Compound, Symmetry, Case, Method, Remark, Result
Hg2CdO2(SeO4), P-1, -, r2SCAN meta-GGA, -, electron mass (at 7° from a) 0.29 m_e; electron mass (at 20° from [01−1]) 0.43 m_e; electron mass (at 18° from [1−1−1]) 0.63 m_e
Fe5CoNi2, I4/mmm, (001) plane strained biaxially by -2%, r2SCAN meta-GGA, -, net moment 2.1 μB/atom
Po2Se3S, C2/m, -, r²SCAN+rVV10, -, energy of formation -0.1 eV/atom
Ba3Mg3Al8, Immm, -, r2SCAN meta-GGA, -, plasma frequency 3.00 eV; rms Fermi velocity 6.01 ×10⁵ m/s; resistivity times mean free path 35.3 ×10⁻¹⁶ Ω m²; lowest plasma frequency 2.33 eV; highest plasma frequency 3.42 eV; resistivity times mean free path along best axis 30.6 ×10⁻¹⁶ Ω m²
Zr2MoAu, P4/mmm, -, DFT-LDA, -, volume 18 Å³/atom
InN0.979As0.021, P63mc, random alloy, HSE06 hybrid DFT, -, theoretical band gap 0.6 eV
Cs3PaCl7, Cm, -, HSE06 hybrid DFT, -, theoretical least direct gap 3.28 eV
amorphous Si57Al23B12Ba8 oxynitride with 48% N, -, -, r²SCAN with HSE06's shift, a learned potential made the glass, theoretical Tauc gap 4.908 eV; refractive index at 633 nm 1.780